Calculated properties

InSiSe3 (P-31m, trigonal); r2SCAN+rVV10; electron DOS effective mass: 0.15 m₀; conduction-band effective DOS at 300 K: 1.5e+18 cm⁻³; energy offset of the second conduction band from the first: 0.58 eV; mh*: 0.90 m₀; hole DOS mass mdh: 3.7 m₀; VB effective density of states at 300 K: 1.8e+20 cm⁻³
Suzuki-type VLi6Cl8; r2SCAN+U; electron DOS effective mass: 2.7 m₀; conduction-band effective DOS at 300 K: 1.1e+20 cm⁻³; energy separation to the next conduction band of the same spin: 0.11 eV; mh*: 17 m₀; hole DOS mass mdh: 11 m₀; VB effective density of states at 300 K: 9.2e+20 cm⁻³
HfZnBa2Te5 (Cmc21, orthorhombic); r2SCAN+rVV10; electron DOS effective mass: 0.80 m₀; conduction-band effective DOS at 300 K: 1.8e+19 cm⁻³; energy offset of the second conduction band from the first: 0.12 eV; mh*: 0.86 m₀; hole DOS mass mdh: 1.0 m₀; VB effective density of states at 300 K: 2.6e+19 cm⁻³
VAlLa3Se7 (P63, hexagonal); r2SCAN+rVV10; electron DOS effective mass: 6.7 m₀; conduction-band effective DOS at 300 K: 4.3e+20 cm⁻³; energy separation to the next conduction band of the same spin: 0.00 eV; mh*: 3.0 m₀; hole DOS mass mdh: 4.5 m₀; VB effective density of states at 300 K: 2.4e+20 cm⁻³
Pm2TbIn3Se6 (C2/m); r2SCAN+rVV10; electron DOS effective mass: 2.3 m₀; conduction-band effective DOS at 300 K: 8.8e+19 cm⁻³; energy offset of the second conduction band from the first: 0.27 eV; mh*: 0.23 m₀; hole DOS mass mdh: 0.24 m₀; VB effective density of states at 300 K: 3e+18 cm⁻³
C15H11Cl2NO2 (P-1, triclinic); r2SCAN+rVV10; electron DOS effective mass: 4.2 m₀; conduction-band effective DOS at 300 K: 2.1e+20 cm⁻³; energy offset of the second conduction band from the first: 0.02 eV; mh*: 3.2 m₀; hole DOS mass mdh: 5.5 m₀; VB effective density of states at 300 K: 3.3e+20 cm⁻³
Na3CmI6 (C2, monoclinic); r2SCAN+rVV10; electron DOS effective mass: 21 m₀; conduction-band effective DOS at 300 K: 2.4e+21 cm⁻³; energy separation to the next conduction band of the same spin: 0.07 eV; separation between the spin-up and spin-down conduction band minima: 0.77 eV; mh*: 1.5 m₀; hole DOS mass mdh: 1.3 m₀
C13H8Br3NO (P-1, triclinic); r2SCAN+rVV10; electron DOS effective mass: 6.8 m₀; conduction-band effective DOS at 300 K: 4.5e+20 cm⁻³; energy offset of the second conduction band from the first: 0.23 eV; mh*: 4.7 m₀; hole DOS mass mdh: 6.0 m₀; VB effective density of states at 300 K: 3.7e+20 cm⁻³
PON3H6 (P21/c, monoclinic); r2SCAN+rVV10; electron DOS effective mass: 0.51 m₀; conduction-band effective DOS at 300 K: 9.2e+18 cm⁻³; energy offset of the second conduction band from the first: 1.65 eV; mh*: 5.5 m₀; hole DOS mass mdh: 5.5 m₀; VB effective density of states at 300 K: 3.2e+20 cm⁻³
ScYH2Cl4 (P-6m2, hexagonal); r2SCAN+rVV10; electron DOS effective mass: 6.7 m₀; conduction-band effective DOS at 300 K: 4.4e+20 cm⁻³; energy offset of the second conduction band from the first: 0.00 eV; mh*: 3.3 m₀; hole DOS mass mdh: 3.9 m₀; VB effective density of states at 300 K: 1.9e+20 cm⁻³
NaLiTlSb (F-43m); r2SCAN; electron DOS effective mass: 0.47 m₀; conduction-band effective DOS at 300 K: 8e+18 cm⁻³; energy offset of the second conduction band from the first: 0.38 eV; mh*: 0.20 m₀; hole DOS mass mdh: 0.67 m₀; VB effective density of states at 300 K: 1.4e+19 cm⁻³
Ta2MnZnO8 (C2, monoclinic); r2SCAN+U; electron DOS effective mass: 7.9 m₀; conduction-band effective DOS at 300 K: 5.6e+20 cm⁻³; energy separation to the next conduction band of the same spin: 0.02 eV; separation between the spin-up and spin-down conduction band minima: 1.00 eV; mh*: 5.7 m₀; hole DOS mass mdh: 5.1 m₀
AgTlF5 (Immm, orthorhombic); r2SCAN; electron DOS effective mass: 3.1 m₀; conduction-band effective DOS at 300 K: 1.4e+20 cm⁻³; energy separation to the next conduction band of the same spin: 2.89 eV; mh*: 3.5 m₀; hole DOS mass mdh: 7.3 m₀; VB effective density of states at 300 K: 4.9e+20 cm⁻³
GdSrLiTe3 (Cmcm, orthorhombic); r2SCAN+rVV10; electron DOS effective mass: 0.55 m₀; conduction-band effective DOS at 300 K: 1e+19 cm⁻³; energy separation to the next conduction band of the same spin: 0.30 eV; mh*: 0.59 m₀; hole DOS mass mdh: 0.70 m₀; VB effective density of states at 300 K: 1.5e+19 cm⁻³
AlCaF5 (P212121, orthorhombic); r2SCAN; electron DOS effective mass: 0.55 m₀; conduction-band effective DOS at 300 K: 1e+19 cm⁻³; energy offset of the second conduction band from the first: 0.71 eV; mh*: 10 m₀; hole DOS mass mdh: 20 m₀; VB effective density of states at 300 K: 2.2e+21 cm⁻³
C3H3N3O2 (P21/c); r2SCAN+rVV10; electron DOS effective mass: 5.0 m₀; conduction-band effective DOS at 300 K: 2.8e+20 cm⁻³; energy offset of the second conduction band from the first: 0.00 eV; mh*: 3.5 m₀; hole DOS mass mdh: 4.8 m₀; VB effective density of states at 300 K: 2.6e+20 cm⁻³
CrScKBr6 (C2/c, monoclinic); r2SCAN+U+rVV10; electron DOS effective mass: 9.9 m₀; conduction-band effective DOS at 300 K: 7.8e+20 cm⁻³; energy separation to the next conduction band of the same spin: 0.00 eV; separation between the spin-up and spin-down conduction band minima: 0.61 eV; mh*: 29 m₀; hole DOS mass mdh: 8.3 m₀
CeUH2Br4 (P-6m2); r2SCAN+rVV10; electron DOS effective mass: 13 m₀; conduction-band effective DOS at 300 K: 1.1e+21 cm⁻³; energy separation to the next conduction band of the same spin: 0.06 eV; mh*: 38 m₀; hole DOS mass mdh: 19 m₀; VB effective density of states at 300 K: 2.1e+21 cm⁻³
U3PtTl2O12 (R-3m, rhombohedral); r2SCAN; electron DOS effective mass: 10 m₀; conduction-band effective DOS at 300 K: 8.2e+20 cm⁻³; energy offset of the second conduction band from the first: 0.01 eV; mh*: 1.6 m₀; hole DOS mass mdh: 1.7 m₀; VB effective density of states at 300 K: 5.4e+19 cm⁻³
C6H6Br2Cl2CuN4 (P21/c, monoclinic); r2SCAN+rVV10; electron DOS effective mass: 5.3 m₀; conduction-band effective DOS at 300 K: 3e+20 cm⁻³; energy separation to the next conduction band of the same spin: 0.00 eV; separation between the spin-up and spin-down conduction band minima: 2.76 eV; mh*: 3.3 m₀; hole DOS mass mdh: 4.1 m₀
weberite GaNiNa2F7; r2SCAN+U; electron DOS effective mass: 0.56 m₀; conduction-band effective DOS at 300 K: 1.1e+19 cm⁻³; energy separation to the next conduction band of the same spin: 0.22 eV; mh*: 5.0 m₀; hole DOS mass mdh: 8.9 m₀; VB effective density of states at 300 K: 6.7e+20 cm⁻³
Cu5Se4O12Cl2 (P21/c, monoclinic); r2SCAN; electron DOS effective mass: 13 m₀; conduction-band effective DOS at 300 K: 1.2e+21 cm⁻³; energy separation to the next conduction band of the same spin: 0.00 eV; mh*: 30 m₀; hole DOS mass mdh: 13 m₀; VB effective density of states at 300 K: 1.2e+21 cm⁻³
Ho2(CO3)3 (I213); r2SCAN; electron DOS effective mass: 12 m₀; conduction-band effective DOS at 300 K: 9.9e+20 cm⁻³; energy offset of the second conduction band from the first: 0.00 eV
Rb2CO3 (P21/c, monoclinic); r2SCAN; electron DOS effective mass: 0.57 m₀; conduction-band effective DOS at 300 K: 1.1e+19 cm⁻³; energy offset of the second conduction band from the first: 1.06 eV; mh*: 14 m₀; hole DOS mass mdh: 16 m₀; VB effective density of states at 300 K: 1.6e+21 cm⁻³